Computed values

We ran r²SCAN on Bi1 Hf1 Ti2 [No. 123] and found that its mean Bader effective charge QB of Hf is 0.24 e, its mean Bader effective charge QB of Ti is 0.52 e and its mean Bader effective charge QB of Bi is -1.29 e.
We ran r2SCAN+U on BaNi(SeO3)2 [Pnma] and found that its mean Bader effective charge QB of Ba is 1.69 e, its mean Bader effective charge QB of Ni is 1.38 e, its mean Bader effective charge QB of Se is 2.00 e and its mean Bader effective charge QB of O is -1.18 e.
We ran r2SCAN+rVV10 on La1 Pt1 Sb1 [No. 156] and found that its mean Bader effective charge QB of La is 1.65 e, its mean Bader effective charge QB of Pt is -1.27 e and its mean Bader effective charge QB of Sb is -0.38 e.
When C1 Co2 Mn8 [No. 47] is calculated with r²SCAN, the mean Bader effective charge QB of Mn is 0.32 e, the mean Bader effective charge QB of Co is -0.54 e and the mean Bader effective charge QB of C is -1.51 e.